* Ba<sub>4</sub>RhO<sub>6</sub> (I4/mmm, #139): r2SCAN unscreened plasma energy of free electrons 1.98 eV, least unscreened plasma energy over polarisations 0.04 eV, lowest plasmon 1.01 eV, interband onset 1.45 eV, width of clear window above plasmon 0.44 eV, sunlight absorbed by an opaque piece 80 %